Calculated properties

Within r2SCAN, Ti₃Mn₂Au [P4/mmm, tetragonal] is found to have a Fermi-level DOS including spin-orbit effects of 0.78 per eV per atom.
The (110) surface plane of Co₈Zn [I4/mmm, tetragonal] (outermost layer 3 Co, subsurface 3 Co) was studied in r2SCAN, where its work function φ equals 4.36 eV.
Within r2SCAN+rVV10, EuMg₂Bi₂ [P3̄m1, trigonal] (at 300 K) is found to have a grain-interior phonon thermal conductivity parallel to a at 100 nm grain size of 4.1 W/m·K, an intragranular κ_lat along the b axis (grain size 100 nm) of 4.1 W/m·K and a κ_L ∥ c (within one 100 nm grain) of 4.6 W/m·K.
Within r2SCAN, ThGa2 [P6/mmm] (remark: metallic, and in good metals electrons carry most of the heat) is found to have a bulk-to-shear modulus ratio of 1.49, a longitudinal elastic wave velocity (v_l) of 4.54 km/s, a transverse speed of sound of 2.70 km/s, a Debye sound velocity v_D of 2.99 km/s, a Debye temperature θ_D of 317 K and a minimal lattice thermal conductivity (k_min) of 0.70 W/m·K.
La₃Pd₂Sn₂ [Pbcm, orthorhombic] was studied in r2SCAN, where its per-atom electron population of the occupied Sn(5s) states equals 1.3, its band center ε_5s − E_F of occupied Sn states equals -7.53 eV, its per-atom electron population of the occupied Sn(5p) states equals 2.9 and its band center ε_5p − E_F of occupied Sn states equals -2.12 eV.
Within HSE06, Sc₆OsO₁₂ [R3̄, rhombohedral] is found to have a calculated min. direct gap of 1.44 eV.
TlCrTiCl₆ [C2/c, monoclinic] was studied in r2SCAN+U+rVV10, where its magnetic ordering (Curie) temperature equals 14 K, its magnetic transition temperature (MFA) equals 35 K, its paramagnetic Curie temperature θ_p equals 19 K and its spin-wave bandwidth equals 21 meV.
Within r2SCAN, Mg₂Cu₃P [R3̄m, rhombohedral] (on the lattice of Mg2Cu3As) is found to have a mean density of states in a window of roughly ±0.2 eV centred on E_F of 0.257 states/eV per atom.
MgHgPb₂As₄ [I4̄, tetragonal] (+0.5% biaxial strain in the (001) plane) was studied in HSE06, where its calculated electronic band gap equals 0.00 eV.
YTa(PO₄)₂(SO₄) [Cc, monoclinic] was studied in r2SCAN, where its per-atom electron population of the occupied Y(4d) states equals 1.1, its centroid of the occupied Y 4d PDOS (E_VBM = 0) equals -3.84 eV, its per-atom electron population of the occupied Ta(5d) states equals 2.4, its centroid of the occupied Ta 5d PDOS (E_VBM = 0) equals -5.11 eV, its per-atom electron population of the occupied P(3p) states equals 1.0 and its centroid of the occupied P 3p PDOS (E_VBM = 0) equals -5.10 eV.
Ni₂FeSbO₆ [R3, rhombohedral] was studied in r2SCAN+U and HSE06, where its largest squared electromechanical coupling factor for thickness-shear vibration equals 3.0 %, its largest thin-film piezoelectric coefficient e_31,f equals 0.55 C m⁻² and its highest figure of merit for piezoelectric energy harvesting equals 2.7 GPa.
cubic PbHfO₃ was studied in r2SCANh, where its formation energy per atom equals -2.72 eV/atom.
Within r2SCAN, the (100) surface plane of double perovskite Ba₂ZnWO₆ (outermost layer a half-occupied layer of Ba, subsurface O) is found to have an isotropic part of the surface stress tensor (positive for tension) of 2.6 N/m.
Within r2SCAN+rVV10, CmPdBi [F-43m] is found to have a volume per atom of 25.6 A^3/atom.
Within HSE06, CsBe2H5 [P4132] is found to have a calculated electronic band gap of 6.35 eV.
Ba2SnSb2 [Cmc21] was studied in r2SCAN+rVV10, where its Sb rms displacement from equilibrium along a, ⟨u_a²⟩^(1/2), at 298 K equals 0.110 angstrom, its √⟨u_b²⟩ of Sb at 298 K equals 0.126 angstrom and its √⟨u_c²⟩ of Sb at 298 K equals 0.128 angstrom.
Ag₂InGaTe₄ [I4̄2m, tetragonal] was studied in r2SCAN+rVV10, where its bulk-to-shear modulus ratio equals 3.19, its longitudinal elastic wave velocity (v_l) equals 3.35 km/s, its transverse speed of sound equals 1.58 km/s, its Debye sound velocity v_D equals 1.77 km/s, its Debye temperature θ_D equals 167 K and its minimal lattice thermal conductivity (k_min) equals 0.36 W/m·K.
Within r2SCAN, Sr₂ZnO₃ [Pnma, orthorhombic] is found to have an electron density-of-states effective mass of 0.35 m₀, an effective conduction band density of states (300 K) of 5.1e+18 cm⁻³, an energy of the next conduction band above the lowest one of 0.78 eV, a hole effective mass m_p* of 3.2 m₀, a density of states effective mass of holes of 4.6 m₀ and a valence-band effective DOS at 300 K of 2.5e+20 cm⁻³.
Within r2SCAN-L, a neutral vacancy on the Sb sublattice (V_Sb) in Sc₁₀Sn₃Sb₃ [P6̄2m, hexagonal] (32-atom cell, from the pure elements) (remark: doubtful: it includes the strain energy of another functional's geometry) is found to have a defect formation energy of 3.90 eV.
Within r2SCAN+rVV10, Fe₄S₃ [P4/nmm, tetragonal] is found to have a net magnetic moment μ of 0.00 μB/atom.
Within r2SCAN+rVV10, NaBaScBr₆ [P3̄1c, trigonal] is found to have a per-atom electron population of the occupied Ba(5p) states of 6.0, a centroid of the occupied Ba 5p PDOS (E_VBM = 0) of -11.25 eV, a per-atom electron population of the occupied Sc(3d) states of 1.5, a per-atom electron population of the occupied Br(4p) states of 5.6 and a centroid of the occupied Br 4p PDOS (E_VBM = 0) of -1.15 eV.
Within r2SCAN+U, Gd2V2O7 [Fd-3m] is found to have a calculated min. direct gap of 0.55 eV.
CaNiGa₂ [Cmcm, orthorhombic] was studied in r2SCAN+rVV10, from the optical spectrum, where its ħω_p (Drude) equals 5.05 eV.
Within r2SCAN+rVV10, the (210) surface plane of Cs₂NaTlF₆ [Fm3̄m, cubic] is found to have a specific surface energy of 0.60 J m⁻².